Simulation summary

We ran AMSET (on r2SCAN's bands) on Ba$_{2}$Sr$_{2}$BiSbTe (P2$_{1}$2$_{1}$2$_{1}$, no. 19) (light: sun, lifetime: 1, gap: HSE06, bands: semilocal, shift: 0.4) (remark: with an input set by hand) and found that its hole mobility μ$_{p}$ in the solar cell is 40.3 cm² V⁻¹ s⁻¹.

We ran HSE06 hybrid DFT on Cd3Zn2Te5 (Cm) and found that its shear modulus (VRH average) is 17.87 GPa, its isotropic Young's modulus in the Voigt–Reuss–Hill (VRH) scheme is 47.00 GPa, its isotropic Poisson ratio (VRH) is 0.315, its polycrystalline longitudinal sound velocity is 3.430 km s⁻¹, its transverse elastic wave velocity in the polycrystal is 1.783 km s⁻¹ and its θ$_{D}$ from elastic constants is 185.8 K.

When Cu$_{4}$BrCl$_{5}$ (Pmmn, no. 59) is calculated with r2SCAN+U, the Br atomic magnetic moment μ(Br) is 0.08 Bohr magnetons.

When Rb$_{4}$I$_{3}$BrF$_{4}$ (Amm2, no. 38) (uniaxially strained by +0.5% along [001]) is calculated with CAM-B3LYP, the calculated smallest direct gap is 5.777 eV.

When Zr$_{2}$AuGa (Pmmm, no. 47) is calculated with PET-OMat-S (machine-learned potential), the softest optical mode frequency at q = 0 (negative if unstable) is 94.27 cm-1.

We ran r2SCAN meta-GGA on Hf$_{2}$FeNiBi$_{2}$ (I$\bar{4}$2d, no. 122) (temperature: 600 K) and found that its lattice thermal conductivity κ$_{L}$ is 7.7 W/(m·K), its k$_{L}$ (no isotope scattering) is 7.7 W/(m·K), its κ$_{lat}$ (grain size 100 nm) is 5.5 W/(m·K), its lattice component of thermal diffusivity is 3.7 mm²/s, its C$_{V}$/V is 2.08 MJ/(m³ K) and its heat-capacity-weighted mean anharmonic linewidth relative to frequency (%) is 1.6.

We ran r2SCAN meta-GGA on Ca and Zn on each other's sites in CaZn2As2 (P-3m1) (charge: 0) and found that its total energy change on exchanging the positions of two nearby atoms is 2.69 eV.

When Cr on the vanadium site (site 3 of 3) in Ba$_{2}$V$_{3}$O$_{9}$ (P2$_{1}$, no. 4) (1-in-6 replacement) is calculated with r2SCAN meta-GGA, the net spin magnetisation per cell is 3 Bohr magnetons.